First-principles data

* Cu2Cr3TaS8 in Pm: r2SCAN meta-GGA calculated band gap with SOC 0.00 eV
* Pt7Ag3 in Amm2: r2SCAN meta-GGA calculated band gap with SOC 0.00 eV
* As₄Hf₃Ni₂Pd₂ in Pm: r2SCAN meta-GGA calculated band gap with SOC 0.00 eV
* Co₅P₂Pa in Immm: r2SCAN meta-GGA calculated band gap with SOC 0.00 eV
* Eu2PtH4 in I4/mmm: r2SCAN meta-GGA calculated band gap with SOC 0.00 eV
* La2NiIr4Ge3 in P-4m2: r2SCAN meta-GGA calculated band gap with SOC 0.00 eV
* BaMo₀.₉W₀.₁O₄ in I4₁/a, random mixed crystal: HSE06 hybrid DFT calculated band gap with SOC 5.59 eV, calculated band-gap bowing 0.75 eV, SOC-corrected bandgap bowing parameter 0.81 eV
* BaCa₇Cu₈N₈ in I-4m2: HSE06 hybrid DFT calculated band gap with SOC 1.14 eV
* BaGeIr in P2₁3: r2SCAN meta-GGA calculated band gap with SOC 0.00 eV
* half-Heusler AuLuPb: HSE06 hybrid DFT calculated band gap with SOC 0.00 eV
* Hf4CuN2 in Cmcm: r2SCAN meta-GGA calculated band gap with SOC 0.00 eV
* Bi₃TeY₄ in I4/mmm: r²SCAN+rVV10 calculated band gap with SOC 0.00 eV